CsTl2InBr4 [P2/m] was studied in DFT-PBEsol, where its volume per atom equals 37.7 Å³/atom.
Within rVV10, C10H8Br2Cl2P2Pt [P-1] is found to have a volume per atom of 13.8 Å³/atom.
Within DFT-r2SCAN, NaCa6NiGe2O12 [R32] is found to have a volume per atom of 11.8 Å³/atom.
ZnGa2Po4 [P-42m] was studied in r²SCAN+rVV10, where its volume per atom equals 32.8 Å³/atom.
TaNb2Al [Cmmm] was studied in DFT-r2SCAN, where its volume per atom equals 17.5 Å³/atom.
Within rVV10, ZrSi3S8 [P-3m1] is found to have a volume per atom of 19.9 Å³/atom.
Ba6Zn2Al [Immm] was studied in DFT-r2SCAN, where its volume per atom equals 44.1 Å³/atom.
C14H13NO5 [P-1] was studied in r²SCAN+rVV10, where its volume per atom equals 9.1 Å³/atom.
Within r²SCAN+rVV10, Sr2CaP2 [Cmc2_1] is found to have a volume per atom of 29.7 Å³/atom.
Within DFT-PBEsol, Na2LiP [P6_3/mmc] is found to have a volume per atom of 19.9 Å³/atom.
Mn7O12 [Im-3] was studied in r²SCAN+U, where its volume per atom equals 10.0 Å³/atom.
Within DFT-r2SCAN, La4Rh3Au [Pmm2] is found to have a volume per atom of 24.6 Å³/atom.